First-principles data

1. FeLiO6Cl (P312, trigonal): MACE-MPA-0 (machine-learned potential) unit-cell volume 102.4 Å³, number of formula units Z 1, volume per atom 11.38 Å³
2. AlInCaSe4 (I-4, tetragonal): DFT-r2SCAN unit-cell volume 410.4 Å³, number of atoms in the cell 14
3. yttrium niobate (I41/amd, tetragonal): DFT-r2SCAN unit-cell volume 349.7 Å³, number of atoms in the cell 24
4. ordered Ge0.125Si0.875 (R3, rhombohedral): GFN1-xTB (tight binding) unit-cell volume (hexagonal axes, 24 atoms) 491.8 Å³